Calculated properties

With GGA-PBE, we obtain for rock salt HfN a cell volume V of 93.74 Å³ and a number of atoms in the cell of 8.
Calculations on Hg$_{2}$SeTe (P$\bar{4}$m2) with Stillinger-Weber (force field) yield a cell volume V (8 atoms) of 246.8 Å³.
Calculations on In$_{2}$GaAlP$_{4}$ (R3m) with GGA-PBEsol yield a cell volume V (hexagonal axes) of 546.8 Å³ and a number of formula units Z of 3.
With r²SCAN, we obtain for Sc4O (Cmce) a cell volume V (20 atoms) of 390.4 Å³ and a volume per atom of 19.52 Å³.
Calculations on Ni$_{3}$BiSbSe$_{2}$ (R$\bar{3}$m) with r²SCAN yield a cell volume V (hexagonal axes, 21 atoms) of 391.9 Å³.
With r²SCAN, we obtain for NaPbF$_{3}$ (R3c) a cell volume V (hexagonal axes) of 473.7 Å³, a number of formula units Z of 6 and a volume per atom of 15.79 Å³.
With rVV10, we obtain for α-NO$_{2}$ a cell volume V (36 atoms) of 462.0 Å³.
With rVV10, we obtain for C$_{20}$H$_{16}$Br$_{2}$ (P$\bar{1}$) a cell volume V of 388.5 Å³ and a number of atoms in the cell of 38.
Calculations on Sr$_{3}$AlO (Pm$\bar{3}$m) with r²SCAN yield a cell volume V (5 atoms) of 137.9 Å³.
With MACE-MPA-0 (machine-learned potential), we obtain for half-Heusler CoMnSb a cell volume V of 201.8 Å³, a number of formula units Z of 4 and a volume per atom of 16.81 Å³.
With GGA-PBE, we obtain for GeTa$_{3}$C$_{3}$Sn (R3m) a cell volume V (hexagonal axes) of 398.6 Å³ and a number of formula units Z of 3.
With GGA-PBEsol, we obtain for Cd$_{7}$Sb (P4/mmm) a cell volume V (Z = 1) of 176.6 Å³.
With LDA, we obtain for Zr$_{2}$Ti$_{2}$BiSb (I4mm) a cell volume V (12 atoms) of 241.4 Å³.
Calculations on L10 NiPt (P4/mmm) with SevenNet-0 (machine-learned potential) yield a cell volume V (2 atoms) of 26.77 Å³ and a volume per atom of 13.38 Å³.
Calculations on TaMo6 (C2/m) with r²SCAN yield a cell volume V of 223.0 Å³, a number of formula units Z of 2 and a volume per atom of 15.93 Å³.
With PET-OMat-S (machine-learned potential), we obtain for Ni$_{6}$FeSb (Cmmm) a cell volume V (16 atoms) of 191.3 Å³ and a volume per atom of 11.96 Å³.